Simulation summary

Compound	Symmetry	Case	Theory	Remark	Result
ordered W0.25Mo0.75	C2/m, No. 12	-	r²SCAN	-	elastic modulus c11 470 GPa; elastic modulus c12 171 GPa; elastic modulus c13 211 GPa; elastic modulus c22 510 GPa; elastic modulus c23 173 GPa; elastic modulus c33 470 GPa
C7H6N2O5	Cc, No. 9	-	r²SCAN+rVV10 shifted to the HSE06 gap	-	long-wavelength refractive index 1.82; high-frequency dielectric constant 3.30; index of refraction at 589 nm 1.89; long-wavelength Δn 0.324; 589 nm birefringence 0.384; Abbe number Vd 15
Y7Rh2Te2	Imm2, No. 44	-	r²SCAN	-	formation energy from the elements -0.96 eV/atom
Ag7SnTe6	R3, No. 146	-	r²SCAN+rVV10	-	calculated energy gap 0.00 eV
LaCoBC	Cc, No. 9	-	r²SCAN	-	D_calc 6.437 g/cm³; mean nearest-neighbor separation 1.911 Å; unit-cell edge length a 5.574 Å; cell length b 5.592 Å; cell length c 7.467 Å; β (conventional cell) 102.0 deg
Y2CoNiC	P4/mmm, No. 123	-	r²SCAN	-	elastic modulus c11 228 GPa; elastic modulus c12 53.1 GPa; elastic modulus c13 31.6 GPa; elastic modulus c33 339 GPa; elastic modulus c44 31.7 GPa; elastic modulus c66 50.3 GPa
SrPdSi3	I4mm, No. 107	-	r²SCAN	-	energy below which phonons contribute half of the electrical resistivity at 77 K 15 meV
Sn2As2Te5	P-3m1, No. 164	-	r²SCAN+SOC	The undoped crystal's own electrons and holes change the coefficient by 10 μV/K or more up to 10¹⁹ per cm³ at 300 K, up to 10²⁰ at 600 K and up to 10²⁰ at 900 K, and the second set's often at heavier doping and lower temperature too. Those values hang on the gap, and on giving electrons and holes the same relaxation time. r2SCAN usually makes a gap too narrow	Seebeck coefficient at zero doping and 600 K with 1/τ(E) ∝ DOS(E) 35 μV K⁻¹; Seebeck coefficient at zero doping and 900 K with 1/τ(E) ∝ DOS(E) 26 μV K⁻¹
ordered SnS0.5Te0.5	R-3m, No. 166	at 2 GPa	r²SCAN	-	calculated energy gap 0.00 eV
Zr3AlC2 MAX phase	-	Sn on the Al site, 1 in 6	r²SCAN+D3(BJ)+SOC	-	density of states within about 0.4 eV of the Fermi energy 0.256 states/eV per atom
P6_3/m Si3N4(0001)/F-43m GaP(111)B	-	-	r²SCAN+rVV10	-	work per unit area to separate the interface into two free surfaces 2.41 J/m2; d_min (film–substrate) 2.02 Å; interface dipole barrier 0.612 eV
PtGeAs	Pbca, No. 61	-	r²SCAN shifted to the HSE06 gap+SOC	-	long-wavelength refractive index 5.17; high-frequency dielectric constant 26.8; index of refraction at 589 nm 4.45; long-wavelength Δn 0.470; 589 nm birefringence 0.050; absorption threshold for vertical transitions at α = 1 μm⁻¹ 0.80 eV
MgMo2O4	Fd-3m, No. 227	-	r²SCAN+U+rVV10	-	D_calc 5.54 g/cm³; energy relative to the most stable decomposition products 6 meV/atom
WSiO4	I4_1md, No. 109	-	MS1	doubtful: it includes the strain energy of another functional's geometry	formation energy from the elements -2.04 eV/atom
Sr2RhC2	P-3m1, No. 164	-	r²SCAN	-	average QTAIM atomic volume of Sr 20.8 Å³; average QTAIM atomic volume of Rh 31.1 Å³; average QTAIM atomic volume of C 16.0 Å³
HfZrTc2	Fm-3m	-	r²SCAN	-	formation energy from the elements -0.45 eV/atom
C32H30Mn2N2O10	P-1, No. 2	-	r²SCAN+rVV10 shifted to the HSE06 gap	-	long-wavelength refractive index 1.74; high-frequency dielectric constant 3.02; index of refraction at 589 nm 1.78; long-wavelength Δn 0.315; 589 nm birefringence 0.369; absorption threshold for vertical transitions at α = 1 μm⁻¹ 2.63 eV
Cr5NiIr6	Immm, No. 71	-	r²SCAN	-	orbital-resolved DOS at EF for Cr 3d (eV⁻¹ per Cr atom) 0.76; orbital-resolved DOS at EF for Ni 3d (eV⁻¹ per Ni atom) 0.75; orbital-resolved DOS at EF for Ir 5d (eV⁻¹ per Ir atom) 0.68
LaMgSi	C2/m, No. 12	-	r²SCAN	-	unscreened Drude plasma energy 2.23 eV; smallest principal value of unscreened ħω_p 1.66 eV; first (lowest) plasmon energy 12.81 eV; fraction of incident sunlight absorbed by an opaque specimen 47 %; luminous transmittance of a 10 nm thick film 24 %; width of the photon-energy range with hyperbolic dispersion 0.00 eV
In4GeSb2Te	I-42m	(001) surface, ending in half a plane of In over GeTe and, on the other side, ending in half a plane of In over 2 Sb	r²SCAN+rVV10	-	avg. surface energy γs 0.68 J/m2; mean tensile surface stress τ (in-plane average) 0.4 N/m
SrPdP	P63/mmc	As substituting for P, 1 in 8	r²SCAN	-	unit-cell edge length a 4.149 Å; cell length c 8.958 Å; ⟨d⟩ from the doped site to its 3 NNs 2.482 Å; relative change in mean atomic volume 0.969 %
Al2PuAmO6	Cm, No. 8	-	r²SCAN	-	calculated width of the forbidden gap in the insulating spin sub-band 4.68 eV
CaHg3	P6_3/mmc, No. 194	-	r²SCAN	-	V/N 24.6 Å³ per atom
Sc2Mg2Au3	R-3m	-	r²SCAN	-	absorption cross section per unit volume of a small sphere in water from 400 to 700 nm 23 μm²/μm³; absorption cross section per unit volume of a small sphere in water from 700 to 1350 nm 4.2 μm²/μm³